Simulation summary

PBEsol+DMFT gives MoIr3Co2 (P-6m2) (on the lattice of MoCu3Co2) a max. long-lived d moment (PM state) of 0.585 μ_B, a max. instantaneous d moment of 1.721 μ_B and a quasiparticle mass enhancement 1/Z of 1.605.
PBEsol+DMFT predicts that MnIrCoSn (F-43m) (+2% uniaxial strain along [110]) has a max. long-lived d moment (PM state) of 3.712 μ_B and a max. instantaneous d moment of 3.842 μ_B.
PBEsol+DMFT gives a (101)-oriented tetragonal Pd<sub>5</sub>Ni surface (#123) (d<sub>slab</sub> = 7.9 Å) a max. long-lived d moment (PM state) of 0.882 μ_B and a max. instantaneous d moment of 1.065 μ_B.
PBEsol+DMFT gives hexagonal Ni<sub>3</sub>Co (#194) (under biaxial strain of +2.4% in the (0001) plane, other dimensions fixed) a max. long-lived d moment (PM state) of 1.329 μ_B, a max. instantaneous d moment of 1.776 μ_B and a quasiparticle mass enhancement 1/Z of 2.686.
PBEsol+DMFT predicts that tetragonal Ti<sub>3</sub>Ag<sub>4</sub> (#139) has a max. long-lived d moment (PM state) of 0.617 μ_B, a max. instantaneous d moment of 1.779 μ_B and a quasiparticle mass enhancement 1/Z of 1.539.
PBEsol+DMFT gives orthorhombic FeCo<sub>3</sub> (#59) a max. long-lived d moment (PM state) of 1.445 μ_B, a max. instantaneous d moment of 2.223 μ_B and a quasiparticle mass enhancement 1/Z of 2.146.
PBEsol+DMFT predicts that a (010) film of RuPdO4 (about 10 Å thick ({110} on the underlying tetragonal axes), with C for the outermost O) has a max. long-lived d moment (PM state) of 1.013 μ_B and a max. instantaneous d moment of 1.796 μ_B.
PBEsol+DMFT predicts that vanadium aluminium carbide MAX phase has a max. long-lived d moment (PM state) of 0.123 μ_B, a max. instantaneous d moment of 1.790 μ_B and a quasiparticle mass enhancement 1/Z of 1.213.